DFT results

formula  symmetry  functional  result
tetragonal Hg4BeSe5  I-4  r2SCANh  volume of the unit cell 524.0 Å³; number of atoms in the cell 20
rhombohedral cadmium cyanamide  R-3m  r2SCAN meta-GGA  volume of the unit cell (hexagonal axes) 158.5 Å³; number of atoms in the cell 12
cubic AgNb3  Pm-3n  DFT-LDA  volume of the unit cell 135.8 Å³; number of atoms in the cell 8
triclinic Mo8W2NbTa  P-1  MACE-MPA-0 (machine-learned potential)  volume of the unit cell (12 atoms) 193.6 Å³